Simulation summary

We ran r2SCAN meta-GGA on bixbyite dysprosia and found that its mean linear CTE at 300 K is 6.3 ppm/°C, its mean αL (300–1000 K) is 7.4 ppm/°C, its fully quasi-harmonic thermal expansion coefficient at 300 K is 6.5 ppm/°C, its mode-averaged Grüneisen parameter ⟨γ⟩ at T = 300 K is 1.28, its (∂P/∂T)_V at 300 K is 2.9 MPa/K and its zero-point lattice expansion ΔV/V is 0.57 % of volume. When it is measured, the linear thermal expansion coefficient is 8.3 10⁻⁶/K (300 to 1113 K) and the Grüneisen parameter is 1.214 (Mn2O3 type, polycrystal, 298 K). When Sc₂IrO₆ (P4₂/mnm, tetragonal) is calculated with r2SCAN meta-GGA, the mean linear CTE at 300 K is 4.3 ppm/°C, the mean αL (300–1000 K) is 5.7 ppm/°C, the fully quasi-harmonic thermal expansion coefficient at 300 K is 4.4 ppm/°C, the mode-averaged Grüneisen parameter ⟨γ⟩ at T = 300 K is 0.92, the (∂P/∂T)_V at 300 K is 2.5 MPa/K and the zero-point lattice expansion ΔV/V is 0.64 % of volume. When TiSn₇O₁₆ (Immm, orthorhombic) is calculated with r2SCAN meta-GGA, the mean linear CTE at 300 K is 3.9 ppm/°C, the mean αL (300–1000 K) is 5.2 ppm/°C, the fully quasi-harmonic thermal expansion coefficient at 300 K is 4.0 ppm/°C, the mode-averaged Grüneisen parameter ⟨γ⟩ at T = 300 K is 0.91, the (∂P/∂T)_V at 300 K is 2.3 MPa/K and the zero-point lattice expansion ΔV/V is 0.61 % of volume. We ran r2SCAN meta-GGA on MgNiGe (Pnma, orthorhombic) and found that its mean linear CTE at 300 K is 14.2 ppm/°C, its mean αL (300–1000 K) is 15.0 ppm/°C, its fully quasi-harmonic thermal expansion coefficient at 300 K is 15.2 ppm/°C, its electronic part of the thermal expansion is 0.1 ppm/°C, its mode-averaged Grüneisen parameter ⟨γ⟩ at T = 300 K is 1.69 and its (∂P/∂T)_V at 300 K is 4.4 MPa/K. When In₃Te₄ (R-3m, rhombohedral) is calculated with r²SCAN+rVV10, the mean linear CTE at 300 K is 19.9 ppm/°C, the fully quasi-harmonic thermal expansion coefficient at 300 K is 27.0 ppm/°C, the mode-averaged Grüneisen parameter ⟨γ⟩ at T = 300 K is 1.36, the (∂P/∂T)_V at 300 K is 1.8 MPa/K, the zero-point lattice expansion ΔV/V is 0.31 % of volume and the 300 K volume is 31.55 Å³/atom. When ZrFeP (Pnma, orthorhombic) is calculated with r2SCAN meta-GGA, the mean linear CTE at 300 K is 8.5 ppm/°C, the mean αL (300–1000 K) is 9.1 ppm/°C, the fully quasi-harmonic thermal expansion coefficient at 300 K is 8.8 ppm/°C, the mode-averaged Grüneisen parameter ⟨γ⟩ at T = 300 K is 1.51, the (∂P/∂T)_V at 300 K is 3.9 MPa/K and the zero-point lattice expansion ΔV/V is 0.48 % of volume. We ran r²SCAN+rVV10 on CuCd₂GaTe₄ (I-42m, tetragonal) and found that its mean linear CTE at 300 K is 7.6 ppm/°C, its mean αL (300–1000 K) is 7.9 ppm/°C, its fully quasi-harmonic thermal expansion coefficient at 300 K is 8.0 ppm/°C, its mode-averaged Grüneisen parameter ⟨γ⟩ at T = 300 K is 0.84, its (∂P/∂T)_V at 300 K is 1.1 MPa/K and its zero-point lattice expansion ΔV/V is 0.33 % of volume.